| Crystal | Symmetry | Functional | Result |
|---|---|---|---|
| Al2MgPd2 | P-1, triclinic | MACE-MPA-0 (machine-learned potential) | unit cell volume (Z = 1) 82.05 Å³; volume per atom 16.41 Å³ |
| IrO3 | R-3c, rhombohedral | DFT-r2SCAN | unit cell volume (hexagonal axes) 255.4 Å³; number of atoms in the cell 24; volume per atom 10.64 Å³ |
| O6SnSr2Ti | Fm-3m, cubic | DFT-PBEsol | unit cell volume 503.4 Å³; number of atoms in the cell 40; volume per atom 12.59 Å³ |
| TiPdPb | F-43m | SCAN+rVV10 | unit cell volume 239.7 Å³; number of formula units Z 4; volume per atom 19.98 Å³ |
| Ni3Ti | P63/mmc, hexagonal | DFT-PBEsol | unit cell volume 90.13 Å³; number of formula units Z 2 |
| H5NCl2 | Imm2 | DFT (LDA) | unit cell volume 193.5 Å³; number of atoms in the cell 16 |
| Mg2PbS2Se2Sn | Cm, monoclinic | DFT-HSE06 | unit cell volume 369.2 Å³; number of atoms in the cell 16 |
| Ca3Zn3Si | C2/m | DFT-r2SCAN | unit cell volume (Z = 4) 649.9 Å³; volume per atom 23.21 Å³ |
| AgAuBi2Sn6 | C2, monoclinic | DFT-PBEsol | unit cell volume 519.8 Å³; number of atoms in the cell 20 |
| LaNiPtScZn4 | Amm2, orthorhombic | DFT-PBEsol | unit cell volume (16 atoms) 277.9 Å³ |
| LiZn3 | Fm-3m, cubic | PET-OMAD-S (machine-learned potential) | unit cell volume (Z = 4) 214.7 Å³ |
| FeO8ScTa2 | P2/m, monoclinic | r²SCAN+U | unit cell volume 138.1 Å³; number of atoms in the cell 12 |
| CrVO4-type FeO4P | - | DFT-r2SCAN | unit cell volume (24 atoms) 258.4 Å³ |
| Nd2O2Se | P-3m1, trigonal | DFT-PBE | unit cell volume 96.64 Å³; number of formula units Z 1; volume per atom 19.33 Å³ |
| CSTi4 | F222, orthorhombic | DFT (LDA) | unit cell volume (Z = 4) 349.5 Å³ |
| Nd3Ga3Ge2O10S3 | P-62c | r²SCAN+rVV10 | unit cell volume 636.7 Å³; number of atoms in the cell 42 |
| Mg3BPb | Pm-3m | DFT-r2SCAN | unit cell volume (5 atoms) 100.2 Å³ |
| CsAlTh2Ti2O10 | P21/c | DFT-r2SCAN | unit cell volume 440.3 Å³; number of atoms in the cell 32; volume per atom 13.76 Å³ |
| AlGaN10Sc8 | P-1, triclinic | SevenNet-0 (machine-learned potential) | unit cell volume 220.3 Å³; number of atoms in the cell 20; volume per atom 11.02 Å³ |
| Al2IrZn | P42/mnm, tetragonal | DFT-r2SCAN | unit cell volume 276.0 Å³; number of formula units Z 4 |
| FrMgSb | P4/nmm | r²SCAN+rVV10 | unit cell volume (6 atoms) 220.7 Å³; volume per atom 36.79 Å³ |
| In3N6ScY2 | Pm, monoclinic | DFT-PBE | unit cell volume 187.2 Å³; number of formula units Z 1; volume per atom 15.60 Å³ |
| GaMn6Nb6Si4Zn | C2/m, monoclinic | DFT-r2SCAN | unit cell volume (36 atoms) 511.6 Å³; volume per atom 14.21 Å³ |
| Cd2HgTe5Zn2 | Cm, monoclinic | DFT-r2SCAN | unit cell volume (20 atoms) 649.2 Å³ |